DFT results

rVV10 gives MgTe (magnesium telluride) [No. 166] a volume of the conventional unit cell (hexagonal axes) of 400.9 Å³, a number of atoms in the cell of 12 and a volume per atom of 33.41 Å³.
PBEsol predicts that Hf₂AlB₂ [No. 65] has a volume of the conventional unit cell of 130.2 Å³ and a number of formula units Z of 2.
rev-vdW-DF2 predicts that TiSSe [No. 186] has a volume of the conventional unit cell of 124.0 Å³ and a number of atoms in the cell of 6.
r2SCAN gives Zr3GaO [Cmcm] a volume of the conventional unit cell of 339.0 Å³, a number of formula units Z of 4 and a volume per atom of 16.95 Å³.